DFT results

Compound; Symmetry; System; Theory; Remark; Result
orthorhombic Ni4TaHf; Imma; -; r²SCAN; -; "energy above hull (E_hull) 65 meV/atom; cohesive energy Ec 5.85 eV per atom; DOS(EF) 0.41 per eV per atom; band-structure Sommerfeld coefficient γ_band 5.82 mJ/(mol K²); volumetric mass density 12.28 g/cm^3; spin-orbit-corrected formation energy per atom -0.374 eV per atom"
orthorhombic Pt2Ni3; Fdd2; -; r²SCAN; -; "energy above hull (E_hull) 98 meV/atom; cohesive energy Ec 5.08 eV per atom; DOS(EF) 1.16 per eV per atom; band-structure Sommerfeld coefficient γ_band 13.65 mJ/(mol K²); volumetric mass density 14.74 g/cm^3; spin-orbit-corrected formation energy per atom -0.011 eV per atom"
Cu2SbAs; Amm2; -; r²SCAN; -; "energy above hull (E_hull) 95 meV/atom; cohesive energy Ec 3.21 eV per atom; DOS(EF) 0.35 per eV per atom; band-structure Sommerfeld coefficient γ_band 3.36 mJ/(mol K²); volumetric mass density 6.99 g/cm^3; spin-orbit-corrected formation energy per atom 0.093 eV per atom"
AgP2Se6; C2/c; -; r²SCAN+rVV10; -; "energy above hull (E_hull) 77 meV/atom; cohesive energy Ec 2.95 eV per atom; DOS(EF) 0.39 per eV per atom; band-structure Sommerfeld coefficient γ_band 8.19 mJ/(mol K²); volumetric mass density 4.68 g/cm^3"
Fe76Y10Co8B6 glass; -; -; r²SCAN; a learned potential made the glass; "phonon entropy Sph (T = 300 K) 3.61 k_B per atom; zero-point energy 37.5 meV/atom"
monoclinic Th6As2P3S; C2/m; -; r²SCAN+rVV10; -; "energy above hull (E_hull) 6 meV/atom; cohesive energy Ec 6.58 eV per atom; DOS(EF) 0.53 per eV per atom; band-structure Sommerfeld coefficient γ_band 15.1 mJ/(mol K²); volumetric mass density 9.08 g/cm^3; spin-orbit-corrected formation energy per atom -1.753 eV per atom"
rhombohedral Bi2ZrBa; R-3m; -; r²SCAN+rVV10; -; "energy above hull (E_hull) 22 meV/atom; cohesive energy Ec 4.11 eV per atom; DOS(EF) 0.20 per eV per atom; band-structure Sommerfeld coefficient γ_band 1.88 mJ/(mol K²); volumetric mass density 7.91 g/cm^3; spin-orbit-corrected formation energy per atom -0.778 eV per atom"
tetragonal Ni2SrP2; I4/mmm; (100) slab, thickness t = 11.7 Å; PBEsol+DMFT; -; Sommerfeld coefficient 8.900 mJ/(mol K²)
monoclinic Ga17Zn11Ag; Cm; -; r²SCAN; -; "energy above hull (E_hull) 104 meV/atom; cohesive energy Ec 2.22 eV per atom; DOS(EF) 0.30 per eV per atom; band-structure Sommerfeld coefficient γ_band 20.6 mJ/(mol K²); volumetric mass density 6.87 g/cm^3"
Au2RhIn; P4/mmm; -; r²SCAN; -; "energy above hull (E_hull) 17 meV/atom; cohesive energy Ec 3.91 eV per atom; DOS(EF) 0.22 per eV per atom; band-structure Sommerfeld coefficient γ_band 2.08 mJ/(mol K²); volumetric mass density 14.92 g/cm^3; spin-orbit-corrected formation energy per atom -0.252 eV per atom"
pseudocubic Si3P4; P-43m; -; PBEsol; -; "wavenumber of the lowest-lying optical phonon at the Brillouin zone centre (negative if imaginary) 142.6 cm^-1; linear CTE α_avg (300 K) 3.950 ×10⁻⁶ K⁻¹; heat-capacity-weighted average of the mode Grüneisen parameters at 300 K 0.472; constant-pressure heat capacity (Cp) at 300 K 143.78 J/(mol K); third-law entropy at 298.15 K 147.77 J/(mol K)"
Sc4CPS2; P2/m; -; r²SCAN; -; "energy above hull (E_hull) 37 meV/atom; cohesive energy Ec 5.86 eV per atom; DOS(EF) 0.23 per eV per atom; band-structure Sommerfeld coefficient γ_band 4.24 mJ/(mol K²); volumetric mass density 3.54 g/cm^3"
tetragonal Ga3InRh4; I4/mmm; -; r²SCAN; -; "energy above hull (E_hull) 45 meV/atom; cohesive energy Ec 4.72 eV per atom; DOS(EF) 0.34 per eV per atom; band-structure Sommerfeld coefficient γ_band 6.40 mJ/(mol K²); volumetric mass density 10.68 g/cm^3"
La2RhSn3; Cm; -; r²SCAN; -; "energy above hull (E_hull) 85 meV/atom; cohesive energy Ec 4.63 eV per atom; DOS(EF) 0.75 per eV per atom; band-structure Sommerfeld coefficient γ_band 10.62 mJ/(mol K²); volumetric mass density 7.69 g/cm^3; spin-orbit-corrected formation energy per atom -0.785 eV per atom"
hexagonal GaTi3; P63/mmc; constrained to the Ti3Sn lattice; PBEsol+DMFT; -; Sommerfeld coefficient 10.280 mJ/(mol K²)
AuSn with 1/10 substitution of Au atoms by Co and 5/10 substitution of Sn atoms by Sb; -; -; r²SCAN; it fails the test of stability; "ΔV/V on formation from the elements -1.61 %; energy of formation ΔEf -0.0830 eV/atom; energy relative to the lowest-energy decomposition products 0.052 eV/atom"
orthorhombic GaZn2Cu8; Immm; -; r²SCAN; -; "energy above hull (E_hull) 81 meV/atom; cohesive energy Ec 3.37 eV per atom; DOS(EF) 0.31 per eV per atom; band-structure Sommerfeld coefficient γ_band 8.1 mJ/(mol K²); volumetric mass density 8.42 g/cm^3"
tetragonal NiPt2Sc; I4/mmm; -; PBEsol+DMFT; -; Sommerfeld coefficient 31.064 mJ/(mol K²)
tetragonal GeSi2As4; I-42m; -; r²SCAN; -; "entropy of lattice vibrations at 50 K 21.7 J/(mol K); entropy of lattice vibrations at 100 K 67.9 J/(mol K); entropy of lattice vibrations at 200 K 149.8 J/(mol K); entropy of lattice vibrations at 298 K 209.3 J/(mol K); entropy of lattice vibrations at 600 K 324.8 J/(mol K); entropy of lattice vibrations at 1000 K 412.3 J/(mol K)"
Gd3CdAlS7; P63; -; r²SCAN; -; "molar heat capacity at constant volume at 50 K 80 J/(mol K); molar heat capacity at constant volume at 100 K 169 J/(mol K); molar heat capacity at constant volume at 200 K 247 J/(mol K); molar heat capacity at constant volume at 298 K 274 J/(mol K); molar heat capacity at constant volume at 600 K 293 J/(mol K); molar heat capacity at constant volume at 1000 K 296 J/(mol K)"
Na2PtS2; Cmc21; -; r²SCAN; -; "molar heat capacity at constant volume at 50 K 33.5 J/(mol K); molar heat capacity at constant volume at 100 K 73.5 J/(mol K); molar heat capacity at constant volume at 200 K 105.5 J/(mol K); molar heat capacity at constant volume at 298 K 115.0 J/(mol K); molar heat capacity at constant volume at 600 K 122.0 J/(mol K); molar heat capacity at constant volume at 1000 K 124.0 J/(mol K)"
amorphous 66.7Al2O3-33.3GeO2 (mol%); -; -; r²SCAN+rVV10; a learned potential made the glass; "phonon entropy Sph (T = 300 K) 1.67 k_B per atom; zero-point energy 88.6 meV/atom"
tetragonal GaCoMn; I4mm; -; r²SCAN, harmonic; -; "upper-to-lower edge frequency ratio of the lowest phonon band gap (r2SCAN, 1 if no gap) 1; phonon zero-point energy computed with the r2SCAN functional 35.5 meV/atom; vib. entropy (298 K, r2SCAN) 88.2 J/(mol K)"
rhombohedral YLa3Rb4S8; R-3m; -; r²SCAN+rVV10; -; "entropy of lattice vibrations at 50 K 75 J/(mol K); entropy of lattice vibrations at 100 K 218 J/(mol K); entropy of lattice vibrations at 200 K 438 J/(mol K); entropy of lattice vibrations at 298 K 586 J/(mol K); entropy of lattice vibrations at 600 K 858 J/(mol K); entropy of lattice vibrations at 1000 K 1059 J/(mol K)"